First-principles data

r2SCAN meta-GGA predicts that Pt2Al (Pnma, No. 62) has a Vzz(Al) of 1.72 ×10²¹ V/m², an asymmetry parameter η of the Al EFG tensor of 0.12, an Al quadrupolar coupling constant CQ (absolute value) of 6.11 MHz and a max. NQR freq. (Al) of 1.83 MHz.
r2SCAN meta-GGA gives MgAg7Zn2Sb2 (Cmmm, No. 65) a Vzz(Mg) of 0.25 ×10²¹ V/m², an asymmetry parameter η of the Mg EFG tensor of 0.28, a Mg quadrupolar coupling constant CQ (absolute value) of 1.20 MHz, a max. NQR freq. (Mg) of 0.355 MHz, a Vzz(Zn) of -0.44 ×10²¹ V/m² and an asymmetry parameter η of the Zn EFG tensor of 0.84.